Task: estimate the sX-LDA result for the Be2Zn3Se5 (11-20) surface (space group #160) (7.7 Å thick film).
Answer: calculated smallest valence-to-conduction band gap at the same k-point 3.128 eV

Task: estimate the DFT-PBEsol result for Zr3Fe2Rh (space group P4/mmm).
Answer: minimum optical phonon frequency ω_min at the Γ point (imaginary modes negative) 69.25 1/cm

Q: What does DD-RSH-CAM give for S on Zn's site in Zn4Se3S (space group P-43m)?
A: The (2−/−) thermodynamic transition level above the valence band edge is 2.13 eV and the (2−/−) thermodynamic transition level below the conduction band edge is 1.08 eV.

Task: estimate the r2SCAN+rVV10 shifted to the HSE06 gap result for C12H18BBrN3P (space group #2).
Answer: refractive index at 589 nm in a direction 27° from the a axis 1.58, refractive index n for 589 nm light polarised at 40° to the c axis 1.79 and index of refraction at 54° to the b-axis for a wavelength of 589 nm 1.98

Task: estimate the MACE-MPA-0 (machine-learned potential) result for HfTaAg (space group P4/nmm).
Answer: Hill shear modulus 42.69 GPa, Hill Young's modulus EH 114.9 GPa, elastic tensor component C11 155.1 GPa, elastic tensor component C12 115.0 GPa, elastic tensor component C13 106.3 GPa and elastic tensor component C33 149.8 GPa

Task: estimate the r2SCAN+rVV10 result for orthorhombic IrF6.
Answer: cohesive energy Ec including the spin-orbit interaction 3.40 eV per atom

Q: What does r2SCAN+rVV10 with HSE06 band edges give for Pbcn MgNb2O6(100) on P21 HfZrO4(102) [ferroelectric hafnia (210)]?
A: The valence band offset ΔEv (positive if lower in HfZrO4) is -0.541 eV and the conduction band offset ΔEc (positive if lower in HfZrO4) is -1.08 eV.

Q: What does DFT-r2SCAN give for Ba2Zn3Al4Si (space group #115)?
A: The worst-axis resistivity scaling figure of merit ρ0 × λ is 45.5 ×10⁻¹⁶ Ω m².

Q: What does r2SCAN with HSE06 band edges give for NiGe on CdZnTe2(110) (remark: this method failed a lab check: a barrier's change between two contacts on one III–V crystal; this method failed a lab check: a barrier's change between two nitrides or other such compounds on Si or Ge)?
A: The ΦBn is 0.647 eV and the ΦBp is 0.829 eV.

Q: What does DFT-r2SCAN give for non-crystalline Zr0.49Sc0.32Hf0.19O1.602N0.158 (remark: a learned potential made the glass)?
A: The zero-frequency dielectric constant is 23.920.

Q: What does r2SCAN+rVV10 give for Ag2PTeSe4 (space group P1)?
A: The B0 is 30 GPa.

Task: estimate the r2SCAN+SOC result for Ta4AlPb (space group I422).
Answer: near-Fermi-level density of states (DOS, window half-width ≈ 0.2 eV) 0.678 states/eV per atom